DFT-r2SCAN predicts that orthorhombic SrCu2Ga3(100) (#63) (remark: on the SrGa side of (100), N next to Sr, H to Ga) has a r2SCAN energy of NH3 fragments coadsorbed on neighboring sites of -1.25 eV.